First-principles data

Task: estimate the PBEsol result for CsRbGeF4Br2 [I-4m2].
Answer: shear sound speed (polycrystalline) 1.071 km s⁻¹ and θD from the mean sound velocity 120.1 K

Task: estimate the GFN1-xTB (tight binding) result for B7NP6 [I-4m2].
Answer: shear sound speed (polycrystalline) 6.662 km s⁻¹ and θD from the mean sound velocity 983.1 K